{"formula": "double perovskite Ca₂FeOsO₆", "sg": "No. 14", "xc": "r2SCAN+U", "one-dimensional rms displacement of Ca atoms at 0 K [Å]": 0.048, "one-dimensional rms displacement of Fe atoms at 0 K [Å]": 0.039, "one-dimensional rms displacement of Os atoms at 0 K [Å]": 0.025, "one-dimensional rms displacement of O atoms at 0 K [Å]": 0.056}